* InAlP2 (P-4m2), V on In's site: r2SCAN, against HSE06's band edges donor ionization energy ΔED from the conduction band edge 1.96 eV, acceptor level position above Ev 1.79 eV, trap depth of the deepest defect level, relative to the nearest band edge 0.48 eV, photon energy ħω_max at the maximum of the defect emission band 1.66 eV, classical capture barrier height in the configuration coordinate diagram 5.19 eV
* BePo (F4̄3m), Hᵢ center: r2SCAN, against HSE06's band edges donor ionization energy ΔED from the conduction band edge 1.79 eV, acceptor level position above Ev 0.45 eV, trap depth of the deepest defect level, relative to the nearest band edge 0.45 eV, formation energy of H_i⁺ at the VBM 1.59 eV
* ordered Mg₀.₅Hg₀.₅SiP₂ (I4̄), Liᵢ center: a hydrogen-like model (on r2SCAN's band mass) (remark: a hydrogen-like estimate) donor ionization energy ΔED from the conduction band edge 0.03 eV, trap depth of the deepest defect level, relative to the nearest band edge 0.03 eV
* SnV₄O₁₂ (C2), Co_Sn center: r2SCAN, against HSE06's band edges donor ionization energy ΔED from the conduction band edge 3.47 eV, acceptor level position above Ev 1.82 eV, trap depth of the deepest defect level, relative to the nearest band edge 1.82 eV, photon energy ħω_max at the maximum of the defect emission band 2.41 eV, classical capture barrier height in the configuration coordinate diagram 2.47 eV
* monoclinic HfO₂, Mnᵢ center: r2SCAN, against HSE06's band edges donor ionization energy ΔED from the conduction band edge 1.02 eV, acceptor level position above Ev 4.67 eV, trap depth of the deepest defect level, relative to the nearest band edge 2.16 eV
* Ba₃Lu₂O₆ (I4/mmm), Liᵢ center: a hydrogen-like model (on r2SCAN's band mass) (remark: a hydrogen-like estimate) donor ionization energy ΔED from the conduction band edge 0.03 eV, trap depth of the deepest defect level, relative to the nearest band edge 0.03 eV
* Te₂SeO₇ (Pmn2₁), Cu_Te center: r2SCAN+rVV10, against HSE06's band edges donor ionization energy ΔED from the conduction band edge 3.73 eV, acceptor level position above Ev 0.82 eV, trap depth of the deepest defect level, relative to the nearest band edge 2.05 eV, photon energy ħω_max at the maximum of the defect emission band 2.03 eV, classical capture barrier height in the configuration coordinate diagram 1.24 eV
* Ca2Hf3O8 (C2/m), interstitial Ag: r2SCAN, against HSE06's band edges donor ionization energy ΔED from the conduction band edge 1.17 eV, acceptor level position above Ev 4.66 eV, trap depth of the deepest defect level, relative to the nearest band edge 1.49 eV
* Ag2BeSiS4 (I-4), interstitial H: r2SCAN, against HSE06's band edges donor ionization energy ΔED from the conduction band edge 1.53 eV, trap depth of the deepest defect level, relative to the nearest band edge 1.53 eV, acceptor level position above Ev 1.85 eV, formation energy of H_i⁺ at the VBM 0.30 eV
* BaTi₃O₇ (C2/c), Hᵢ center: r2SCAN, against HSE06's band edges donor ionization energy ΔED from the conduction band edge 0.42 eV, trap depth of the deepest defect level, relative to the nearest band edge 0.42 eV, formation energy of interstitial H⁺ with the Fermi level at the valence band maximum (H₂ gas reference) -2.44 eV
* ordered Cd₀.₈₇₅Zn₀.₁₂₅Te (F4̄3m), Naᵢ center: a hydrogen-like model (on r2SCAN+rVV10's band mass) (remark: a hydrogen-like estimate) donor ionization energy ΔED from the conduction band edge 0.01 eV, trap depth of the deepest defect level, relative to the nearest band edge 0.01 eV
* MgP2 (Pna21), Hf on P's site: r2SCAN, against HSE06's band edges donor ionization energy ΔED from the conduction band edge 0.28 eV, trap depth of the deepest defect level, relative to the nearest band edge 0.28 eV